Simulation summary

r2SCAN with HSE06 band edges gives Ti at the Ta position (TiTa) in BaTaF7 (space group Pa-3) (remark: further charges may be stable) a number of unpaired electrons (q = 0) of 1, a number of unpaired electrons (q = -1) of 0.00 and a number of unpaired electrons (q = -2) of 1.
r2SCAN with HSE06 band edges gives an O vacancy (VO) in Na2BeB2O5 (space group C2/c) (frac. coords [0.16, 0.33, 0.66], Wyckoff symbol 8f) (remark: further charges may be stable) a number of unpaired electrons (q = +2) of 0.00, a number of unpaired electrons (q = +1) of 1 and a number of unpaired electrons (q = 0) of 0.00.
r2SCAN with HSE06 band edges predicts that interstitial F in AlF3 (space group Cmcm) has a number of unpaired electrons (q = +1) of 0.00, a number of unpaired electrons (q = 0) of 1 and a number of unpaired electrons (q = -1) of 0.00.
r2SCAN with HSE06 band edges predicts that Sr on K's site in beta-K2CO3 (space group C2/c) (site 4a at 0 0 0) (remark: further charges may be stable) has a number of unpaired electrons (q = +1) of 0.00 and a number of unpaired electrons (q = 0) of 1.
r2SCAN with HSE06 band edges predicts that Ca at the La position (CaLa) in double perovskite La2MgGeO6 has a number of unpaired electrons (q = +1) of 0.00, a number of unpaired electrons (q = 0) of 1 and a number of unpaired electrons (q = -1) of 0.00.
r2SCAN with HSE06 band edges predicts that a Ti-on-Si antisite defect (TiSi) in La2Ti2SiO9 (space group C2/m) has a number of unpaired electrons (q = +4) of 2, a number of unpaired electrons (q = +1) of 1 and a number of unpaired electrons (q = 0) of 0.00.
r2SCAN+rVV10 with HSE06 band edges gives Fe at the W position (FeW) in WMoS4 (space group P-3m1) (remark: further charges may be stable) a number of unpaired electrons (q = +1) of 1, a number of unpaired electrons (q = 0) of 2 and a number of unpaired electrons (q = -1) of 3.
r2SCAN+rVV10 with HSE06 band edges predicts that S vacancy in ZrTiS4 (space group C2/m) (site 4i at 0.12 0 0.77) (remark: further charges may be stable) has a number of unpaired electrons (q = +2) of 0.00 and a number of unpaired electrons (q = +1) of 1.
r2SCAN with HSE06 band edges predicts that a B-on-N antisite defect (BN) in Sr3BN3 (space group P4/mmm) (on the 2g position, fractional coordinates 0, 0, 0.34) (remark: further charges may be stable) has a number of unpaired electrons (q = -1) of 1 and a number of unpaired electrons (q = -2) of 0.00.
r2SCAN with HSE06 band edges predicts that Co at the Sc position (CoSc) in ScAl3C3 (space group P63/mmc) (remark: further charges may be stable) has a number of unpaired electrons (q = -1) of 3 and a number of unpaired electrons (q = -2) of 2.
r2SCAN with HSE06 band edges predicts that a Li-on-Mg antisite defect (LiMg) in Li2MgBr4 (space group Cmmm) (remark: further charges may be stable) has a number of unpaired electrons (q = 0) of 1 and a number of unpaired electrons (q = -1) of 0.00.
r2SCAN with HSE06 band edges predicts that Ge at the P position (GeP) in triclinic ruthenium tetraphosphide (2i site at (0.21, 0.7, 0.88)) has a number of unpaired electrons (q = 0) of 1 and a number of unpaired electrons (q = -1) of 0.00.
r2SCAN+rVV10 with HSE06 band edges predicts that a H interstitial (H_i) in BaB2Se4 (space group Cccm) has a number of unpaired electrons (q = +1) of 0.00, a number of unpaired electrons (q = 0) of 1 and a number of unpaired electrons (q = -1) of 0.00.
r2SCAN+rVV10 with HSE06 band edges predicts that an As-on-Ga antisite defect (AsGa) in luzonite-type In3GaAs4 (space group P-43m) has a number of unpaired electrons (q = +2) of 0.00, a number of unpaired electrons (q = +1) of 1 and a number of unpaired electrons (q = 0) of 0.00.
r2SCAN with HSE06 band edges gives a Ti vacancy (VTi) in Ti2SnO6 (space group P-31m) (remark: further charges may be stable) a number of unpaired electrons (q = +1) of 1, a number of unpaired electrons (q = 0) of 0.00, a number of unpaired electrons (q = -2) of 0.00 and a number of unpaired electrons (q = -4) of 0.00.
r2SCAN+rVV10 with HSE06 band edges gives Li at the Hg position (LiHg) in Ag2HgI4 (silver mercury iodide) (space group P-42m) (remark: further charges may be stable) a number of unpaired electrons (q = 0) of 1 and a number of unpaired electrons (q = -1) of 0.00.
r2SCAN with HSE06 band edges gives Al on Sn's site in Sn(SO3)2 (space group P21/c) (remark: further charges may be stable) a number of unpaired electrons (q = 0) of 1 and a number of unpaired electrons (q = -1) of 0.00.
r2SCAN with HSE06 band edges gives In at the Cd position (InCd) in CdBeSe2 (space group Pna21) a number of unpaired electrons (q = +1) of 0.00, a number of unpaired electrons (q = 0) of 1 and a number of unpaired electrons (q = -1) of 0.00.
r2SCAN with HSE06 band edges predicts that Mg at the Na position (MgNa) in Na2Ga2GeO6 (space group C2/m) (remark: further charges may be stable) has a number of unpaired electrons (q = +1) of 0.00 and a number of unpaired electrons (q = 0) of 1.
r2SCAN with HSE06 band edges gives Sn at the Ga position (SnGa) in Ga2S3 (gallium(III) sulfide) (space group Imm2) a number of unpaired electrons (q = +1) of 0.00, a number of unpaired electrons (q = 0) of 1 and a number of unpaired electrons (q = -1) of 0.00.
r2SCAN with HSE06 band edges predicts that Fe at the Nb position (FeNb) in GaNbO4 (gallium niobate) (space group C2/m) has a number of unpaired electrons (q = +3) of 0.00, a number of unpaired electrons (q = +1) of 4, a number of unpaired electrons (q = 0) of 3, a number of unpaired electrons (q = -1) of 4 and a number of unpaired electrons (q = -2) of 5.
r2SCAN with HSE06 band edges predicts that Mg at the Sc position (MgSc) in RbBaScSi3O9 (space group P21/c) (remark: further charges may be stable) has a number of unpaired electrons (q = 0) of 1 and a number of unpaired electrons (q = -1) of 0.00.
r2SCAN with HSE06 band edges predicts that F at the S position (FS) in Ag2AlBS4 (space group I-4) has a number of unpaired electrons (q = +1) of 0.00, a number of unpaired electrons (q = 0) of 1, a number of unpaired electrons (q = -1) of 0.00 and a number of unpaired electrons (q = -3) of 0.00.
r2SCAN with HSE06 band edges predicts that a vanadium interstitial in GaVO4 (gallium vanadate) (space group Cmcm) has a number of unpaired electrons (q = +5) of 0.00, a number of unpaired electrons (q = +4) of 1, a number of unpaired electrons (q = +2) of 1, a number of unpaired electrons (q = +1) of 4, a number of unpaired electrons (q = 0) of 5 and a number of unpaired electrons (q = -1) of 4.
r2SCAN with HSE06 band edges predicts that Ce at the Zn position (CeZn) in Mg2ZnO3 (space group Cmc21) (remark: further charges may be stable) has a number of unpaired electrons (q = +2) of 0.00 and a number of unpaired electrons (q = +1) of 1.
r2SCAN with HSE06 band edges predicts that Al at the Sn position (AlSn) in Ruddlesden–Popper Ba3Sn2O7 (remark: further charges may be stable) has a number of unpaired electrons (q = 0) of 1 and a number of unpaired electrons (q = -1) of 0.00.
r2SCAN+rVV10 with HSE06 band edges predicts that C at the O position (CO) in Ba4O3 (space group P-43m) has a number of unpaired electrons (q = 0) of 2, a number of unpaired electrons (q = -1) of 1 and a number of unpaired electrons (q = -2) of 0.00.
r2SCAN+rVV10 with HSE06 band edges predicts that Y on Sr's site in rock-salt SrS (space group Fm-3m) (remark: further charges may be stable) has a number of unpaired electrons (q = +1) of 0.00 and a number of unpaired electrons (q = 0) of 1.
r2SCAN with HSE06 band edges gives N on Se's site in Cu2MgSiSe2S2 (space group Fmm2) (remark: further charges may be stable) a number of unpaired electrons (q = 0) of 1 and a number of unpaired electrons (q = -1) of 0.00.
r2SCAN+rVV10 with HSE06 band edges predicts that a H interstitial (H_i) in NbS3 (niobium trisulfide) (space group P21/c) has a number of unpaired electrons (q = 0) of 1 and a number of unpaired electrons (q = -1) of 0.00.
r2SCAN with HSE06 band edges predicts that an As vacancy (VAs) in CuPt-ordered Ga2AsP (remark: further charges may be stable) has a number of unpaired electrons (q = +1) of 0.00, a number of unpaired electrons (q = 0) of 1, a number of unpaired electrons (q = -1) of 0.00, a number of unpaired electrons (q = -2) of 1 and a number of unpaired electrons (q = -3) of 0.00.
r2SCAN with HSE06 band edges predicts that La at the Ba position (LaBa) in Ba6SrZr(BO3)6 (space group R-3) has a number of unpaired electrons (q = +1) of 0.00, a number of unpaired electrons (q = 0) of 1, a number of unpaired electrons (q = -1) of 0.00 and a number of unpaired electrons (q = -2) of 1.